DFT results

At the PBEsol+DMFT at 600 K with a fixed double counting, paramagnetic level, Fe2CoPdN (P4/mmm) (double counting: fixed, kelvin: 600) shows a paramagnet's gap by DMFT of 0.0 eV, a paramagnet's largest lasting local moment along one axis by DMFT of 2.3 μB and a largest instantaneous local moment along one axis by DMFT of 2.66 μB.

According to PBEsol+DMFT at 600 K with U = 7.7 eV, paramagnetic, O3-NaCrO<sub>2</sub> (u: 7.7, double counting: following, kelvin: 600) has a paramagnet's gap by DMFT of 2.9 eV, a paramagnet's largest lasting local moment along one axis by DMFT of 2.9 μB and a largest instantaneous local moment along one axis by DMFT of 3.07 μB.

At the PBEsol+DMFT at 600 K, paramagnetic level, Li<sub>3</sub>Mo<sub>3</sub>O<sub>8</sub> (R3m, rhombohedral) (double counting: following, kelvin: 600) shows a paramagnet's gap by DMFT of 0.0 eV, a mass enhancement by DMFT of 1.4, an electronic heat capacity coefficient γ by DMFT, per formula unit of 45.6 mJ/(mol K²), a paramagnet's largest lasting local moment along one axis by DMFT of 0.3 μB and a largest instantaneous local moment along one axis by DMFT of 1.61 μB.

According to PBEsol+DMFT at 600 K with a fixed double counting, paramagnetic, YCo<sub>2</sub>Ge<sub>2</sub> (I4/mmm, tetragonal) (double counting: fixed, kelvin: 600) has a paramagnet's gap by DMFT of 0.0 eV, a mass enhancement by DMFT of 1.5, an electronic heat capacity coefficient γ by DMFT, per formula unit of 14.6 mJ/(mol K²), a paramagnet's largest lasting local moment along one axis by DMFT of 0.3 μB and a largest instantaneous local moment along one axis by DMFT of 1.42 μB.

At the PBEsol+DMFT at 600 K, paramagnetic level, CoMnSiO<sub>4</sub> (Cc, monoclinic) (double counting: following, kelvin: 600) shows a paramagnet's gap by DMFT of 3.9 eV, a paramagnet's largest lasting local moment along one axis by DMFT of 4.8 μB and a largest instantaneous local moment along one axis by DMFT of 4.86 μB.

At the PBEsol+DMFT at 1200 K, paramagnetic level, Ba<sub>2</sub>FeWO<sub>6</sub> (Fm-3m, cubic) (double counting: following, kelvin: 1200) shows a paramagnet's gap by DMFT of 1.2 eV, a paramagnet's largest lasting local moment along one axis by DMFT of 3.8 μB and a largest instantaneous local moment along one axis by DMFT of 3.87 μB.

At the PBEsol+DMFT at 600 K with a fixed double counting, paramagnetic level, NbCoPd2 (I4/mmm) (double counting: fixed, kelvin: 600) shows a paramagnet's gap by DMFT of 0.0 eV, a mass enhancement by DMFT of 1.8, an electronic heat capacity coefficient γ by DMFT, per formula unit of 16.0 mJ/(mol K²), a paramagnet's largest lasting local moment along one axis by DMFT of 0.7 μB and a largest instantaneous local moment along one axis by DMFT of 1.74 μB.

At the PBEsol+DMFT at 600 K with a fixed double counting, paramagnetic level, ThMn<sub>2</sub>GeC (Cmcm, orthorhombic) (double counting: fixed, kelvin: 600) shows a paramagnet's gap by DMFT of 0.0 eV, a paramagnet's largest lasting local moment along one axis by DMFT of 2.2 μB and a largest instantaneous local moment along one axis by DMFT of 2.82 μB.

At the PBEsol+DMFT at 600 K, paramagnetic level, TiSBr (F-43m) (double counting: following, kelvin: 600) shows a paramagnet's gap by DMFT of 0.0 eV, a mass enhancement by DMFT of 1.5, an electronic heat capacity coefficient γ by DMFT, per formula unit of 14.8 mJ/(mol K²), a paramagnet's largest lasting local moment along one axis by DMFT of 0.4 μB and a largest instantaneous local moment along one axis by DMFT of 1.53 μB.

According to PBEsol+DMFT at 600 K with a fixed double counting, paramagnetic, Ni<sub>9</sub>Bi (I4/mmm, tetragonal) (double counting: fixed, kelvin: 600) has a paramagnet's gap by DMFT of 0.0 eV, a mass enhancement by DMFT of 2.2, an electronic heat capacity coefficient γ by DMFT, per formula unit of 163.8 mJ/(mol K²), a paramagnet's largest lasting local moment along one axis by DMFT of 0.3 μB and a largest instantaneous local moment along one axis by DMFT of 1.04 μB.

At the PBEsol+DMFT at 600 K with a fixed double counting, paramagnetic level, MnPdAs (P-62m, hexagonal) (double counting: fixed, kelvin: 600) shows a paramagnet's gap by DMFT of 0.0 eV, a paramagnet's largest lasting local moment along one axis by DMFT of 3.7 μB and a largest instantaneous local moment along one axis by DMFT of 3.84 μB.

At the PBEsol+DMFT at 1200 K, paramagnetic level, Li4NiCuN2 (P6/mmm) (double counting: following, kelvin: 1200) shows a paramagnet's gap by DMFT of 0.4 eV, a paramagnet's largest lasting local moment along one axis by DMFT of 0.9 μB and a largest instantaneous local moment along one axis by DMFT of 1.13 μB.

At the PBEsol+DMFT at 600 K, paramagnetic level, BaNb<sub>3</sub>O<sub>7</sub> (I-4m2, tetragonal) (double counting: following, kelvin: 600) shows a paramagnet's gap by DMFT of 0.0 eV, a mass enhancement by DMFT of 1.1, an electronic heat capacity coefficient γ by DMFT, per formula unit of 4.9 mJ/(mol K²), a paramagnet's largest lasting local moment along one axis by DMFT of 0.1 μB and a largest instantaneous local moment along one axis by DMFT of 1.49 μB.

At the PBEsol+DMFT at 600 K, paramagnetic level, NiCoO<sub>4</sub> (P2/m, monoclinic) (double counting: following, kelvin: 600) shows a paramagnet's gap by DMFT of 0.0 eV, a mass enhancement by DMFT of 3.1, an electronic heat capacity coefficient γ by DMFT, per formula unit of 43.4 mJ/(mol K²), a paramagnet's largest lasting local moment along one axis by DMFT of 0.9 μB and a largest instantaneous local moment along one axis by DMFT of 1.59 μB.

According to PBEsol+DMFT at 600 K with a fixed double counting, paramagnetic, Co<sub>2</sub>TiIn (Fm-3m, cubic) (double counting: fixed, kelvin: 600) has a paramagnet's gap by DMFT of 0.0 eV, a mass enhancement by DMFT of 2.0, an electronic heat capacity coefficient γ by DMFT, per formula unit of 30.0 mJ/(mol K²), a paramagnet's largest lasting local moment along one axis by DMFT of 0.5 μB and a largest instantaneous local moment along one axis by DMFT of 1.60 μB.

According to PBEsol+DMFT at 600 K with a fixed double counting, paramagnetic, Co<sub>2</sub>Ni<sub>2</sub>Zn (I4/mmm, tetragonal) (double counting: fixed, kelvin: 600) has a paramagnet's gap by DMFT of 0.0 eV, a mass enhancement by DMFT of 2.3, an electronic heat capacity coefficient γ by DMFT, per formula unit of 65.4 mJ/(mol K²), a paramagnet's largest lasting local moment along one axis by DMFT of 0.9 μB and a largest instantaneous local moment along one axis by DMFT of 1.65 μB.

At the PBEsol+DMFT at 600 K with a fixed double counting, paramagnetic level, Nb<sub>2</sub>Mn<sub>3</sub>Si (P6<sub>3</sub>/mmc, hexagonal) (double counting: fixed, kelvin: 600) shows a paramagnet's gap by DMFT of 0.0 eV, a mass enhancement by DMFT of 2.3, an electronic heat capacity coefficient γ by DMFT, per formula unit of 68.0 mJ/(mol K²), a paramagnet's largest lasting local moment along one axis by DMFT of 1.1 μB and a largest instantaneous local moment along one axis by DMFT of 2.28 μB.

According to PBEsol+DMFT at 600 K, paramagnetic, Cs2NaTiBr6 (Fm-3m) (double counting: following, kelvin: 600) has a paramagnet's gap by DMFT of 0.8 eV, a paramagnet's largest lasting local moment along one axis by DMFT of 1.0 μB and a largest instantaneous local moment along one axis by DMFT of 1.44 μB.

According to PBEsol+DMFT at 600 K with no U on the anions, paramagnetic, LiNi<sub>3</sub>O<sub>4</sub> (Immm, orthorhombic) (double counting: following, kelvin: 600) has a paramagnet's gap by DMFT of 0.0 eV, a paramagnet's largest lasting local moment along one axis by DMFT of 1.6 μB and a largest instantaneous local moment along one axis by DMFT of 1.79 μB.

At the PBEsol+DMFT at 600 K with a fixed double counting, paramagnetic level, V2Mn4AlSi (P4/mmm) (double counting: fixed, kelvin: 600) shows a paramagnet's gap by DMFT of 0.0 eV, a mass enhancement by DMFT of 2.2, an electronic heat capacity coefficient γ by DMFT, per formula unit of 49.9 mJ/(mol K²), a paramagnet's largest lasting local moment along one axis by DMFT of 1.1 μB and a largest instantaneous local moment along one axis by DMFT of 2.28 μB.

According to PBEsol+DMFT at 600 K with a fixed double counting, paramagnetic, Cr<sub>2</sub>CuH<sub>2</sub> (I4/mmm, tetragonal) (double counting: fixed, kelvin: 600) has a paramagnet's gap by DMFT of 0.0 eV, a mass enhancement by DMFT of 2.4, an electronic heat capacity coefficient γ by DMFT, per formula unit of 39.9 mJ/(mol K²), a paramagnet's largest lasting local moment along one axis by DMFT of 1.2 μB and a largest instantaneous local moment along one axis by DMFT of 2.34 μB.

At the PBEsol+DMFT at 600 K with a fixed double counting, paramagnetic level, LiCo<sub>2</sub>Ge (Fm-3m, cubic) (double counting: fixed, kelvin: 600) shows a paramagnet's gap by DMFT of 0.0 eV, a mass enhancement by DMFT of 1.5, an electronic heat capacity coefficient γ by DMFT, per formula unit of 5.7 mJ/(mol K²), a paramagnet's largest lasting local moment along one axis by DMFT of 0.2 μB and a largest instantaneous local moment along one axis by DMFT of 1.37 μB.

According to PBEsol+DMFT at 600 K, paramagnetic, CsRuSe2 (C2/c) (double counting: following, kelvin: 600) has a paramagnet's gap by DMFT of 0.0 eV, a mass enhancement by DMFT of 1.3, an electronic heat capacity coefficient γ by DMFT, per formula unit of 9.7 mJ/(mol K²), a paramagnet's largest lasting local moment along one axis by DMFT of 0.5 μB and a largest instantaneous local moment along one axis by DMFT of 1.67 μB.

At the PBEsol+DMFT at 600 K with a fixed double counting, paramagnetic level, TiMn<sub>2</sub>Au<sub>2</sub> (I4/mmm, tetragonal) (double counting: fixed, kelvin: 600) shows a paramagnet's gap by DMFT of 0.0 eV, a paramagnet's largest lasting local moment along one axis by DMFT of 3.7 μB and a largest instantaneous local moment along one axis by DMFT of 3.78 μB.